DFT results

Task: estimate the PBEsol result for LaAuTe [Pnma].
Answer: volume of the conventional unit cell 334.3 Å³, number of formula units Z 4 and volume per atom 27.86 Å³

Task: estimate the SevenNet-0 (machine-learned potential) result for MgZnO<sub>2</sub> [P-4m2].
Answer: volume of the conventional unit cell 49.52 Å³, number of formula units Z 1 and volume per atom 12.38 Å³

Task: estimate the r2SCAN result for Sr2VS4 [Pnma].
Answer: volume of the conventional unit cell 691.0 Å³ and number of atoms in the cell 28

Task: estimate the r2SCAN result for LaZn<sub>11</sub>Ga [C2/m].
Answer: volume of the conventional unit cell 413.7 Å³, number of formula units Z 2 and volume per atom 15.91 Å³

Task: estimate the PBE result for Ge3Sn [Cm].
Answer: volume of the conventional unit cell 645.6 Å³, number of formula units Z 6 and volume per atom 26.90 Å³

Task: estimate the r2SCAN+U result for K2NiF4-type La<sub>2</sub>CoO<sub>4</sub>.
Answer: volume of the conventional unit cell 191.8 Å³ and number of formula units Z 2

Q: What does r2SCAN give for Y<sub>5</sub>MgAl<sub>4</sub> [P4/mmm]?
A: The volume of the conventional unit cell is 241.6 Å³ and the number of atoms in the cell is 10.

Q: What does r2SCAN give for CdMn<sub>2</sub>SnO<sub>6</sub> [R3]?
A: The volume of the conventional unit cell (hexagonal axes, Z = 3) is 342.0 Å³.

Q: What does PBE give for ordered Hf<sub>0.75</sub>Ti<sub>0.25</sub>O<sub>2</sub> [Amm2]?
A: The volume of the conventional unit cell is 263.8 Å³ and the number of atoms in the cell is 24.

Q: What does CHGNet 0.3.0 (machine-learned potential) give for AuCd [P4/mmm] (remark: doubtful: it relaxed to a cell whose proportions differ from the given one's by over 8%)?
A: The volume of the conventional unit cell (Z = 1) is 39.37 Å³ and the volume per atom is 19.68 Å³.

Q: What does PET-OMat-S+D3(BJ) (machine-learned potential) give for TaMnCoAl [F-43m]?
A: The volume of the conventional unit cell is 203.2 Å³ and the number of formula units Z is 4.

Q: What does r2SCAN+rVV10 give for Cs4SnF6 [Cm]?
A: The volume of the conventional unit cell is 530.6 Å³ and the number of atoms in the cell is 22.